Calculated properties

Ti$_3$Zn$_2$In (P4/mmm, no. 123) was studied in DFT (PBEsol), where its formation energy equals -0.2 eV per atom.
Within r2SCAN+rVV10 with HSE06 band edges, a vacancy on the tellurium sublattice in Te$_4$O$_9$ (R-3, no. 148) (Wyckoff position 18f (0.02, 0.28, 0.58)) (remark: further charges may be stable) is found to have a (3+/2+) thermodynamic transition level above the valence band edge of 0.49 eV, a (3+/2+) thermodynamic transition level below the conduction band edge of 3.09 eV, a (2+/+) thermodynamic transition level above the valence band edge of 1.12 eV, a (2+/+) thermodynamic transition level below the conduction band edge of 2.45 eV, a (+/0) thermodynamic transition level above the valence band edge of 1.20 eV and a donor ionization energy (+/0) of 2.37 eV.
Sc$_{12}$Ni$_5$Al (Immm, no. 71) was studied in DFT (r2SCAN), where its net spin moment equals 0.0 μ_B/atom.
Within PET-OMAD-S (machine-learned potential), ordered Zr$_2$Te$_{2.5}$S$_{0.5}$ (C2/m, no. 12) (+1.5% isotropic strain within the (010) plane) is found to have a cell volume per atom of 26 Å3/atom.